DFT results

| formula | space group | theory | orientation-averaged dn/dp [10⁻³ per GPa] | maximum acousto-optic figure of merit M_2 for longitudinal waves [10⁻¹⁵ s³/kg] | maximum Brillouin figure of merit n⁷p²/(ρv) [10⁻⁹ m² s/kg] |
|---|---|---|---|---|---|
| tetragonal cesium tetraiodogallate | I-4, no. 82 | GGA-PBEsol | 191.28 | 857.93 | 1841.6 |